{"formula": "Al5AsSb4", "sg": "Cm", "xc": "r2SCAN", "volume of the unit cell [Å³]": 562.0, "number of formula units Z": 2}
{"formula": "NaCd4BiAs4", "sg": "P2/m", "xc": "r²SCAN+rVV10", "volume of the unit cell (Z = 1) [Å³]": 242.8}
{"formula": "K2TiF6", "sg": "P-3m1", "xc": "r2SCAN", "volume of the unit cell [Å³]": 129.5, "number of formula units Z": 1, "volume per atom [Å³]": 14.39}
{"formula": "Cd3ClF5", "sg": "R-3m", "xc": "r²SCAN+rVV10", "volume of the unit cell (hexagonal axes, Z = 6) [Å³]": 799.7, "volume per atom [Å³]": 14.81}
{"formula": "Sr4CrMoO8", "sg": "Cmmm", "xc": "r2SCAN", "volume of the unit cell [Å³]": 381.2, "number of formula units Z": 2}
{"formula": "Fe10GaB3", "sg": "Fm-3m", "xc": "r2SCAN", "volume of the unit cell (Z = 8) [Å³]": 1204}
{"formula": "Ta4Pd", "sg": "I4/mmm", "xc": "PBEsol", "volume of the unit cell (Z = 2) [Å³]": 170.6}
{"formula": "LaPd3Ga8", "sg": "Pm-3m", "xc": "r2SCAN", "volume of the unit cell (Z = 3) [Å³]": 675.4}
{"formula": "alpha-B6O", "xc": "LAK", "volume of the unit cell (hexagonal axes, Z = 6) [Å³]": 310.5, "volume per atom [Å³]": 7.393}
{"formula": "K3TaO8", "sg": "I-42m", "xc": "PBEsol", "volume of the unit cell [Å³]": 359.6, "number of atoms in the cell": 24}
{"formula": "MgCd2Se3", "sg": "Immm", "xc": "PBEsol", "volume of the unit cell [Å³]": 261.1, "number of formula units Z": 2, "volume per atom [Å³]": 21.76}
{"formula": "Au2HgSiSe4", "sg": "Pmn21", "xc": "r2SCAN", "volume of the unit cell (Z = 2) [Å³]": 417.2}